{"compound": "In3Ir2Ti3", "space_group": "P-62m, no. 189", "method": "r2SCAN meta-GGA", "ΔH_f [eV per atom]": -0.62}